With r2SCAN, we obtain for DyNiAl2 (space group #63) a stiffness matrix element C44 of 68.0 GPa, a stiffness matrix element C55 of 105 GPa and a stiffness matrix element C66 of 56.3 GPa.

Calculations on Co4Zn (space group #87) with r2SCAN yield a stiffness matrix element C16 of -52.6 GPa.

With r2SCAN, we obtain for Ca3Ni6Sn5 (space group #71) a stiffness matrix element C44 of 40.0 GPa, a stiffness matrix element C55 of 60.4 GPa and a stiffness matrix element C66 of 33.9 GPa.

Calculations on Ca2Zn16Al (space group #160) with r2SCAN yield a stiffness matrix element C11 of 150 GPa, a stiffness matrix element C12 of 48.7 GPa, a stiffness matrix element C13 of 39.4 GPa, a stiffness matrix element C33 of 167 GPa, a stiffness matrix element C44 of 49.9 GPa and a stiffness matrix element C14 of -2.6 GPa.

Calculations on Ca2Ni2Ge2N (space group #12) with r2SCAN yield a stiffness matrix element C44 of 59.0 GPa, a stiffness matrix element C55 of 47.2 GPa, a stiffness matrix element C66 of 52.2 GPa, a stiffness matrix element C15 of 1.0 GPa, a stiffness matrix element C25 of 7.9 GPa and a stiffness matrix element C35 of -13.1 GPa.

Calculations on HfTaO3N (space group #4) with r2SCAN yield a stiffness matrix element C44 of 96.3 GPa, a stiffness matrix element C55 of 105 GPa, a stiffness matrix element C66 of 144 GPa, a stiffness matrix element C15 of 44.9 GPa, a stiffness matrix element C25 of -3.2 GPa and a stiffness matrix element C35 of -15.0 GPa.

Calculations on CaCoP4O12 (space group #15) with r2SCAN+U yield a stiffness matrix element C44 of 54.6 GPa, a stiffness matrix element C55 of 31.2 GPa, a stiffness matrix element C66 of 28.9 GPa, a stiffness matrix element C15 of 8.8 GPa, a stiffness matrix element C25 of -8.1 GPa and a stiffness matrix element C35 of -6.9 GPa.

Calculations on SbAs3Te6 (space group #11) with r2SCAN+rVV10 yield a stiffness matrix element C44 of 5.4 GPa, a stiffness matrix element C55 of 9.6 GPa, a stiffness matrix element C66 of 23.6 GPa, a stiffness matrix element C15 of 3.6 GPa, a stiffness matrix element C25 of 4.3 GPa and a stiffness matrix element C35 of -4.1 GPa.

Calculations on CuGeAsTe (space group #160) with r2SCAN+rVV10 yield a stiffness matrix element C11 of 89.9 GPa, a stiffness matrix element C12 of 62.5 GPa, a stiffness matrix element C13 of 41.8 GPa, a stiffness matrix element C33 of 120 GPa, a stiffness matrix element C44 of 27.8 GPa and a stiffness matrix element C14 of -6.3 GPa.

With r2SCAN, we obtain for ScZr2NbZn8 (space group #160) a stiffness matrix element C11 of 210 GPa, a stiffness matrix element C12 of 70.8 GPa, a stiffness matrix element C13 of 66.5 GPa, a stiffness matrix element C33 of 210 GPa, a stiffness matrix element C44 of 67.3 GPa and a stiffness matrix element C14 of 0.4 GPa.

With r2SCAN, we obtain for Pd7GaAs2 (space group I4/mmm) a stiffness matrix element C11 of 208 GPa, a stiffness matrix element C12 of 139 GPa, a stiffness matrix element C13 of 138 GPa, a stiffness matrix element C33 of 194 GPa, a stiffness matrix element C44 of 60.8 GPa and a stiffness matrix element C66 of 66.7 GPa.

With r2SCAN, we obtain for Mg4Pd2In3 (space group #12) a stiffness matrix element C11 of 104 GPa, a stiffness matrix element C12 of 50.2 GPa, a stiffness matrix element C13 of 36.7 GPa, a stiffness matrix element C22 of 134 GPa, a stiffness matrix element C23 of 53.1 GPa and a stiffness matrix element C33 of 108 GPa.

With r2SCAN, we obtain for Na3Cu(NO3)(P2O7)·3H2O (space group #11) a stiffness matrix element C11 of 62.1 GPa, a stiffness matrix element C12 of 15.3 GPa, a stiffness matrix element C13 of 18.0 GPa, a stiffness matrix element C22 of 56.0 GPa, a stiffness matrix element C23 of 23.3 GPa and a stiffness matrix element C33 of 66.0 GPa.

Calculations on Ba6Pt2Cu (space group C2/m) with r2SCAN+rVV10 yield a stiffness matrix element C46 of 2.6 GPa.

Calculations on HgZnS2 (space group #33) with r2SCAN yield a stiffness matrix element C11 of 98.2 GPa, a stiffness matrix element C12 of 54.9 GPa, a stiffness matrix element C13 of 44.1 GPa, a stiffness matrix element C22 of 101 GPa, a stiffness matrix element C23 of 46.1 GPa and a stiffness matrix element C33 of 121 GPa.

Calculations on SrGa2B2O7 (space group #63) with r2SCAN yield a stiffness matrix element C44 of 21.2 GPa, a stiffness matrix element C55 of 22.0 GPa and a stiffness matrix element C66 of 75.7 GPa.